Pb$_3$Sn$_3$TeSe$_5$ [#8] / MACE-MPA-0 (machine-learned potential) / cell volume V (Z = 4) 1429 Å³ / volume per atom 29.78 Å³
Ca$_2$InGaN$_2$ [#99] / r²SCAN / cell volume V 102.2 Å³ / number of formula units Z 1 / volume per atom 17.03 Å³
KP$_2$ [#63] / r²SCAN+rVV10 / cell volume V (12 atoms) 353.5 Å³ / volume per atom 29.46 Å³
RbTlSnS$_3$ [#63] / r²SCAN+rVV10 / cell volume V 685.7 Å³ / number of atoms in the cell 24